Na<sub>2</sub>AlGaS<sub>4</sub> [I-4, tetragonal] | PBEsol | lowest zone-center optical phonon frequency (negative if imaginary): 87.71 cm⁻¹ | average ε<sub>∞</sub>: 4.447 | polarization-averaged long-wavelength refractive index: 2.109 | birefringence (n<sub>e</sub> − n<sub>o</sub>): -0.003
In<sub>2</sub>SnC [P6<sub>3</sub>/mmc, hexagonal] | HSE06 | lowest zone-center optical phonon frequency (negative if imaginary): 32.85 cm⁻¹
L12 ZrPt<sub>3</sub> [Pm-3m, cubic], +1.5% isotropic strain within the (001) plane | HSE06 | lowest zone-center optical phonon frequency (negative if imaginary): 103.8 cm⁻¹
Bi<sub>4</sub>As<sub>2</sub>Se<sub>3</sub> [P-3m1, trigonal] | HSE06+D3 | lowest zone-center optical phonon frequency (negative if imaginary): 14.43 cm⁻¹
YAgCu [I4mm, tetragonal] | PET-OMAD-S (machine-learned potential) | lowest zone-center optical phonon frequency (negative if imaginary): 120.7 cm⁻¹
Pb2CdSn2S5 [R-3m], -1.5% biaxial strain in the (0001) plane | r2SCAN | lowest zone-center optical phonon frequency (negative if imaginary): 27.53 cm⁻¹
KSbS2 [P-3m1] | HISS | lowest zone-center optical phonon frequency (negative if imaginary): -85.25 cm⁻¹
Cu<sub>2</sub>AlGaSe<sub>4</sub> [I-4, tetragonal] | PBEsol | lowest zone-center optical phonon frequency (negative if imaginary): 62.42 cm⁻¹
LiZnCl<sub>3</sub> [Cmc2<sub>1</sub>, orthorhombic] | HSE06+D3(BJ) | lowest zone-center optical phonon frequency (negative if imaginary): 40.86 cm⁻¹
Al<sub>4</sub>N<sub>3</sub>P [Cm, monoclinic], [010], [100] shear strain component = +0.75% | PET-OMat-S (machine-learned potential) | lowest zone-center optical phonon frequency (negative if imaginary): 150.3 cm⁻¹
Pt<sub>5</sub>Tl [Cmmm, orthorhombic] | PBEsol | lowest zone-center optical phonon frequency (negative if imaginary): 75.75 cm⁻¹
ZrPtNi<sub>4</sub> [F-43m, cubic], at a pressure of 2.5 GPa | HSE03 | lowest zone-center optical phonon frequency (negative if imaginary): 128.3 cm⁻¹
Al4N2AsSb [Pmm2] | PET-OMAD-S (machine-learned potential) | lowest zone-center optical phonon frequency (negative if imaginary): 47.17 cm⁻¹
ordered HfS0.5Se0.5Te [P3m1] | r2SCAN+D3(BJ) | lowest zone-center optical phonon frequency (negative if imaginary): 13.60 cm⁻¹
ScZn<sub>2</sub> [P6/mmm, hexagonal], -3% isotropic strain within the (0001) plane | PET-OMat-S (machine-learned potential) | lowest zone-center optical phonon frequency (negative if imaginary): 110.7 cm⁻¹
HfTiMnPd [P4mm, tetragonal] | HSE06 | lowest zone-center optical phonon frequency (negative if imaginary): 116.8 cm⁻¹
ZnHgS2 [Pmn21], -1.5% biaxial strain in the (001) plane | r2SCAN | lowest zone-center optical phonon frequency (negative if imaginary): 16.42 cm⁻¹
Pt<sub>4</sub>BP [P4/mmm, tetragonal] | PBEsol | lowest zone-center optical phonon frequency (negative if imaginary): 27.43 cm⁻¹
HfNbTa<sub>2</sub>Ge<sub>2</sub> [Cmcm, orthorhombic], at a pressure of 10 GPa | PET-MAD-S 1.6 (machine-learned potential) | lowest zone-center optical phonon frequency (negative if imaginary): -63.35 cm⁻¹
CoO [P4<sub>2</sub>/mmc, tetragonal], lattice fixed to that of CrO | SevenNet-0 (machine-learned potential) | lowest zone-center optical phonon frequency (negative if imaginary): 97.91 cm⁻¹
TaNb<sub>2</sub>Hg<sub>6</sub>In<sub>3</sub> [Cmmm, orthorhombic], lattice fixed to that of TaNb<sub>2</sub>Au<sub>6</sub>In<sub>3</sub> | PBEsol | lowest zone-center optical phonon frequency (negative if imaginary): 63.49 cm⁻¹
Zr3S3Se2Te [P3m1] | HSE06+D3(BJ) | lowest zone-center optical phonon frequency (negative if imaginary): 29.47 cm⁻¹
FeCoPtAu5 [Pmm2] | EAM (force field) | lowest zone-center optical phonon frequency (negative if imaginary): 63.39 cm⁻¹
NaHg<sub>2</sub>GaTe<sub>4</sub> [I-42m, tetragonal] | r2SCAN | lowest zone-center optical phonon frequency (negative if imaginary): 16.32 cm⁻¹